| Formula | Space group | Functional | Mean imaginary part of the interband dielectric function from 800 to 2500 nm |
|---|---|---|---|
| orthorhombic Ti5Si2Bi2 | No. 64 | r2SCAN meta-GGA | 40 |
| Zr6ZnIn | P4/mmm | r2SCAN meta-GGA | 51 |
| tetragonal Ti4Ru5Al | No. 123 | r2SCAN meta-GGA | 13 |
| Y2FeZnC | P4/mmm | r2SCAN meta-GGA | 22 |